Simulation summary

Crystal; Symmetry; Functional; Result
CuPd3La2As4; P-4m2; r²SCAN; "interband ε2 (0.5 eV) 56; interband ε2 (0.75 eV) 44; interband ε2 (1 eV) 25; interband ε2 (1.25 eV) 18; interband ε2 (1.5 eV) 12; interband ε2 (2 eV) 13"
Fe3MnTi2; R-3m; r²SCAN; "interband ε2 (3 eV) 15; interband ε2 (5 eV) 8.3"
ScCa2SrSe4; P2/m; r2SCAN+rVV10; "interband ε2 (3 eV) 0.18; interband ε2 (5 eV) 6.3"
Al6Rh5Mg; Immm; r²SCAN; "interband ε2 (3 eV) 8.4; interband ε2 (5 eV) 6.8"
Ga2PdYb; Cmcm; r²SCAN; "interband ε2 (0.5 eV) 95; interband ε2 (0.75 eV) 58; interband ε2 (1 eV) 29; interband ε2 (1.25 eV) 24; interband ε2 (1.5 eV) 21; interband ε2 (2 eV) 16"
VTcSe4; Cm; r2SCAN+rVV10; "interband ε2 (3 eV) 14; interband ε2 (5 eV) 9.8"
Ir2NiMn; I4/mmm; r²SCAN; "interband ε2 (0.5 eV) 191; interband ε2 (0.75 eV) 97; interband ε2 (1 eV) 62; interband ε2 (1.25 eV) 49; interband ε2 (1.5 eV) 41; interband ε2 (2 eV) 29"
Pd2MgLa; Pmmn; r²SCAN; "interband ε2 (0.5 eV) 42; interband ε2 (0.75 eV) 39; interband ε2 (1 eV) 37; interband ε2 (1.25 eV) 30; interband ε2 (1.5 eV) 24; interband ε2 (2 eV) 12"
CuHoSi; P63/mmc; r²SCAN; "interband ε2 (3 eV) 7.4; interband ε2 (5 eV) 11"
CuLa4Ge8; Pmm2; r²SCAN; "interband ε2 (0.5 eV) 51; interband ε2 (0.75 eV) 27; interband ε2 (1 eV) 28; interband ε2 (1.25 eV) 24; interband ε2 (1.5 eV) 22; interband ε2 (2 eV) 16"
Al4Ag4Ba3; I-43m; r²SCAN; "interband ε2 (3 eV) 10; interband ε2 (5 eV) 3.3"
Ag5Au6Al; Cmmm; r²SCAN; "interband ε2 (0.5 eV) 80; interband ε2 (0.75 eV) 34; interband ε2 (1 eV) 16; interband ε2 (1.25 eV) 10; interband ε2 (1.5 eV) 6.2; interband ε2 (2 eV) 3.6"
Pd2InBi; Pbcm; r²SCAN; "interband ε2 (3 eV) 9.2; interband ε2 (5 eV) 5.6"
Cu2Pt3Fe2; Cmmm; r²SCAN; "interband ε2 (0.5 eV) 66; interband ε2 (0.75 eV) 51; interband ε2 (1 eV) 38; interband ε2 (1.25 eV) 35; interband ε2 (1.5 eV) 30; interband ε2 (2 eV) 24"
CoZrP; P63/mmc; r²SCAN; "interband ε2 (3 eV) 8.4; interband ε2 (5 eV) 12"
Sc2ZrPdO; P4/mmm; r²SCAN; "interband ε2 (3 eV) 6.8; interband ε2 (5 eV) 7.8"